tetragonal ordered Cs0.5Rb0.5H (P4/mmm) by DFT (PBEsol) → m_e* 0.47 m₀
W3MoS8 (Cm) by PBE+D3(BJ) → m_e* 0.61 m₀